DFT results

According to DFT (r2SCAN), CaF4Sr in Cmmm, No. 65 has a minimum optical phonon frequency ω_min at the Γ point (imaginary modes negative) of 29.86 cm^-1, a relative permittivity ε_r (electronic contribution, averaged over directions) of 2.002 and a mean long-wavelength refractive index of 1.415.
At the r2SCAN+rVV10 level, As2Hg2KRb in P-3m1, No. 164 shows an occupation n_4s per As atom of 1.8, a centre of gravity of the occupied As 4s states with respect to the Fermi energy of -10.56 eV, an occupation n_4p per As atom of 4.4 and a centre of gravity of the occupied As 4p states with respect to the Fermi energy of -2.15 eV.
According to hybrid DFT (HSE06), a Se monovacancy in δ-GaSe (2b position, fractional coordinates 1/3, 2/3, 0.61) has a (1-/0) thermodynamic transition level above the valence band edge of 1.19 eV, a (1-/0) thermodynamic transition level below the conduction band edge of 0.67 eV, a (2-/1-) thermodynamic transition level above the valence band edge of 1.49 eV and a (2-/1-) thermodynamic transition level below the conduction band edge of 0.37 eV.
According to DFT (r2SCAN), Y3CuAl3Si2 in P-62m has a volume of 19 Å^3/atom.
At the r2SCANh, of the electrons alone, at long wavelengths level, CaN6 in Fddd, No. 70 shows a n_max − n_min of 0.372 and a real part of the refractive index of 1.712.
According to HSE06 with spin–orbit coupling, As3GeInZn in Cm, No. 8 has a Seebeck coefficient S of the undoped material in its most conductive direction at 300 K of -164 μV/K, a Seebeck coefficient S of the undoped material in its most conductive direction at 600 K of -106 μV/K, a Seebeck coefficient S of the undoped material in its most conductive direction at 900 K of -109 μV/K, an intrinsic Seebeck coefficient along the second most conductive axis at 300 K of -364 μV/K, an intrinsic Seebeck coefficient along the second most conductive axis at 600 K of -191 μV/K and an intrinsic Seebeck coefficient along the second most conductive axis at 900 K of -122 μV/K.
At the hybrid DFT (HSE06) level, the (0 0 1) CdSe4Zn3 surface in P-4m2, No. 115 (terminated by half a plane of Zn, with Se, Zn, Se and Cd beneath, from the bulk band edges) shows a surface ionization potential (IP) of 6.0 eV.
At the DFT (r2SCAN) level, La6In5Sb in Immm (remark: metallic, and in good metals electrons carry most of the heat) shows a Pugh's ductility index (B/G) of 2.28, a longitudinal speed of sound of 3.40 km/s, a transverse acoustic velocity of 1.79 km/s, an average elastic wave velocity v_m of 2.00 km/s, a T_Debye of 190 K and a minimum lattice thermal conductivity κ_min of 0.40 W/mK.
According to r2SCAN+rVV10, K2Pa2Se5 in Cmce, No. 64 has a volume magnetization μ_0M of 0.094 T.
According to DFT (r2SCAN), CaMg(TeO3)2 in P21/c has a computed bandgap of 3.9 eV.
According to the RPA on formation and cohesion (on r2SCAN's orbitals), B2CoFe in Pmn21, No. 31 (remark: from ferromagnetic hcp Co) has a formation energy from exact exchange plus RPA correlation (EXX+RPA) of -0.246 eV atom⁻¹.
According to DD-r2SCANH, AlO3Sb in R3m, No. 160 has a computed bandgap of 4.9 eV.
At the r2SCAN shifted to the HSE06 gap level, ScAlF6 in Fm-3m shows a direct absorption onset at α = 10 μm⁻¹ of 9.40 eV, a linear absorption coefficient (direct transitions, 589 nm) of 0.00 per μm and a maximum theoretical PV efficiency for a 0.5-micrometer-thick absorber (direct absorption only) of 0.0 %.
According to DFT (r2SCAN), Mg2Mo3O8 in R3m, No. 160 has an electronic contribution to the dielectric constant from r2SCAN of 5.31.
According to r2SCAN with spin–orbit coupling, Ba6Bi2O18Te3 in Immm, No. 71 has a VB spin splitting of 0.00 meV, a valence-band spin-splitting coefficient α of 0.00 eV Å, a spin-splitting energy ΔE (CB) of 0.00 meV and a conduction-band spin-splitting constant α of 0.00 eV Å.
According to DD-RSH-CAM, CsTaCl6 in R-3 has a computed bandgap of 5.4 eV.
At the DFT (r2SCAN) level, a neutral La monovacancy in Co5LaP3 in Cmcm, No. 63 (La-rich) shows an energy of formation with atoms fixed at their unrelaxed positions of 4.81 eV and a change in net magnetisation of -1.8 μ_B.
According to r2SCAN+rVV10, AgBaHoSe3 in Cmcm, No. 63 has an enthalpy of formation of -1.8 eV atom⁻¹.
At the DFT (r2SCAN) level, Cu2Ge2Sr in P4/nmm, No. 129 shows an occupation n_3d per Cu atom of 9.7, a centre of gravity of the occupied Cu 3d states with respect to the Fermi energy of -3.31 eV, an occupation n_4s per Ge atom of 1.6, a centre of gravity of the occupied Ge 4s states with respect to the Fermi energy of -8.43 eV, an occupation n_4p per Ge atom of 3.4 and a centre of gravity of the occupied Ge 4p states with respect to the Fermi energy of -2.77 eV.
At the r2SCAN+rVV10 level, CdSnAs in P63mc shows a volume of 29 Å^3/atom.
At the r2SCAN+rVV10 level, a hexagonal Pt2B(0001)/hexagonal WS2(0001) stack shows a d_min (film–substrate) of 2.69 Å and an interface dipole of 0.541 eV.
According to DFT (r2SCAN), NiPdSn4 in P4/mmm has a reflectance (λ = 450 nm) of 61 %, a reflectance (λ = 550 nm) of 65 %, a reflectance (λ = 633 nm) of 68 % and a reflectance (λ = 650 nm) of 68 %.
According to DFT (r2SCAN), Y3Mg3Pd2Al in P-62m has a plasma frequency ω_p of 3.76 eV, a Fermi velocity v_F (rms) of 3.92 ×10⁵ m/s, a figure of merit ρ_0λ of 15.4 ×10⁻¹⁶ Ω m², a min. plasma freq. of 2.51 eV, a Drude plasma energy (maximum over directions) of 5.45 eV and a product of resistivity and electron mean free path along the most favourable axis of 7.76 ×10⁻¹⁶ Ω m².
According to hybrid DFT (HSE06), Au-site Fe in Au2O3 in Fdd2, No. 43 has a (0/1+) thermodynamic transition level above the valence band edge of 0.32 eV and a (0/1+) thermodynamic transition level below the conduction band edge of 2.19 eV.